Computed values

- NiRu2Nb (P4/mmm): HSE03 volume of the unit cell 54.04 Å³, number of atoms in the cell 4, volume per atom 13.51 Å³
- δ′-Ti2N (I4_1/amd): GFN1-xTB (tight binding) unit-cell volume 146.8 Å³, number of atoms in the cell 12
- V11Rb6O28 (Pm): r²SCAN+U unit cell volume (45 atoms) 679.5 Å³, volume per atom 15.10 Å³
- rock-salt NiO: PBE (remark: not the ground state) volume of the unit cell 74.82 Å³, number of atoms in the cell 8, volume per atom 9.353 Å³
- TiGeF6 (Fm-3m): r²SCAN+U unit cell volume 551.4 Å³, number of formula units Z 4
- Mo2ZrTiSi2 (I4mm): PBEsol unit-cell volume (12 atoms) 192.2 Å³
- TlCdKCl6 (P312): r²SCAN+SOC cell volume (9 atoms) 272.6 Å³
- Nb4Fe4SbAs3 (P-43m): PBEsol unit-cell volume 185.4 Å³, number of formula units Z 1, volume per atom 15.45 Å³
- YLaSbSe (P2/m): LDA unit cell volume (8 atoms) 221.5 Å³, volume per atom 27.69 Å³
- WTiN2 (Pmm2): PBEsol unit cell volume (4 atoms) 38.81 Å³
- Ga3CoZr4 (Pmm2): r2SCAN unit cell volume 149.3 Å³, number of atoms in the cell 8
- Cr2MnSb3 (P-3m1): PBEsol unit-cell volume (Z = 2) 230.2 Å³